According to LDA, trigonal Ga2SSe2 (P-3m1) has a cell volume V (Z = 1) of 101.6 Å³.
According to GGA-PBEsol, Li3PdSi (R3m) has a conventional cell volume (hexagonal axes) of 204.8 Å³ and a number of atoms in the cell of 15.
At the r²SCAN level, monoclinic NiTi2NbN5 (C2/m) shows a conventional cell volume (Z = 4) of 349.6 Å³.
At the r²SCAN level, monoclinic Pd11Ag24As (Cm) shows a conventional cell volume of 1187 Å³ and a number of atoms in the cell of 72.